Simulation summary

We ran r²SCAN on V2IrPt8 (C2/m, no. 12) and found that its unit cell volume (22 atoms) is 325.6 Å³ and its volume per atom is 14.80 Å³.
When ordered Sn0.25Si0.75O2 (Pmmm, no. 47) is calculated with GGA-PBEsol, the unit cell volume is 107.8 Å³, the number of atoms in the cell is 12 and the volume per atom is 8.982 Å³.
When BaAs (P-62m, no. 189) is calculated with PET-OMat-S (machine-learned potential), the volume of the conventional unit cell is 444.4 Å³ and the number of formula units Z is 6.
When PtAg (P-3m1) is calculated with r²SCAN, the unit cell volume (4 atoms) is 64.23 Å³.
When Ti5AlSn3 (P63/mcm, no. 193) is calculated with r²SCAN, the unit cell volume is 326.9 Å³, the number of atoms in the cell is 18 and the volume per atom is 18.16 Å³.
We ran GGA-PBEsol on AuBiSe2 (P3m1, no. 156) and found that its volume of the unit cell is 114.6 Å³ and its number of formula units Z is 1.
We ran RPBE on BaSrHfTiO6 (F-43m) and found that its conventional cell volume is 556.1 Å³ and its number of formula units Z is 4.
When La3CrSi6O18 (P312, no. 149) is calculated with r²SCAN, the unit-cell volume (Z = 1) is 383.9 Å³.
When CoMnFe2O6 (R3) is calculated with r2SCAN+U, the volume of the unit cell (hexagonal axes, 30 atoms) is 296.7 Å³.
We ran r2SCAN+rVV10 on Ba4Cd2SbAs3 (Cm) and found that its volume of the conventional unit cell is 670.6 Å³ and its number of formula units Z is 2.
When Sb8Te3 (R-3m) is calculated with r2SCAN+rVV10, the volume of the unit cell (hexagonal axes) is 1042 Å³, the number of formula units Z is 3 and the volume per atom is 31.59 Å³.
We ran r²SCAN on antifluorite Li2S (Fm-3m) and found that its unit cell volume is 184.9 Å³, its number of formula units Z is 4 and its volume per atom is 15.41 Å³.
We ran SevenNet-l3i5+D3(BJ) (machine-learned potential) on Ga6AlN3As4 (R3m, no. 160) and found that its conventional cell volume (hexagonal axes) is 734.2 Å³ and its number of atoms in the cell is 42.
When MnNiAl2 (P4/mmm, no. 123) is calculated with r²SCAN, the unit cell volume is 50.76 Å³, the number of formula units Z is 1 and the volume per atom is 12.69 Å³.
When tetragonal spinel CoV2O4 is calculated with PBE+U, the volume of the conventional unit cell is 313.3 Å³, the number of formula units Z is 4 and the volume per atom is 11.19 Å³.
When CsRb2CdF5 (Immm, no. 71) is calculated with GGA-PBEsol, the unit cell volume is 372.3 Å³, the number of atoms in the cell is 18 and the volume per atom is 20.69 Å³.
When Mo2N (I41/amd, no. 141) is calculated with r²SCAN, the unit cell volume is 143.4 Å³ and the number of atoms in the cell is 12.
We ran GGA-PBEsol on Cu4Si2Te5Se (P1, no. 1) and found that its cell volume V is 294.7 Å³, its number of formula units Z is 1 and its volume per atom is 24.56 Å³.
We ran vdW-DF3-opt2 on Pb3SeTe2 (P-3m1, no. 164) and found that its cell volume (Z = 1) is 195.4 Å³ and its volume per atom is 32.57 Å³.
When Ti7CrAl4N4 (P63mc, no. 186) is calculated with r²SCAN, the unit cell volume is 411.2 Å³ and the number of atoms in the cell is 32.
We ran rev-vdW-DF2 on CsAgPtF6 (P312, no. 149) and found that its unit cell volume (9 atoms) is 193.7 Å³ and its volume per atom is 21.52 Å³.
When CaIn2Ga2 (P-3m1, no. 164) is calculated with SCAN, the volume of the unit cell is 124.3 Å³, the number of formula units Z is 1 and the volume per atom is 24.87 Å³.
We ran rev-vdW-DF2 on MnPS3 (C2/m) and found that its volume of the conventional unit cell is 398.6 Å³ and its number of formula units Z is 4.
We ran HSE06+D3 on CaMgVI6 (P312, no. 149) and found that its unit-cell volume is 333.0 Å³, its number of atoms in the cell is 9 and its volume per atom is 37.00 Å³.